## Ba4Ga3Ge (Pmm2)
r2SCAN results
energy above hull (E_hull): 47 meV per atom
cohesive energy (E_coh): 3.10 eV/atom
Fermi-level density of states: 0.36 per eV per atom
bare Sommerfeld coefficient: 6.80 mJ/(mol K²)
calculated density: 4.91 g cm⁻³

## RhIr2Zn8 (Immm)
r2SCAN results
energy above hull (E_hull): 49 meV per atom
cohesive energy (E_coh): 3.14 eV/atom
Fermi-level density of states: 0.28 per eV per atom
bare Sommerfeld coefficient: 7.3 mJ/(mol K²)
calculated density: 10.8 g cm⁻³
ΔHf (incl. SOC): -0.269 eV/atom